DFT results

- CdSiP2 (I-42d), electrons: HSE06 with spin–orbit coupling Seebeck coefficient at 600 K (doping 1e+18 per cm³) -462 μV/K, Seebeck coefficient at 600 K (doping 1e+19 per cm³) -270 μV/K, Seebeck coefficient at 600 K (doping 1e+20 per cm³) -128 μV/K
- Li2SrBr4 (C2/m): r2SCAN+rVV10 energy of formation -2.0 eV per atom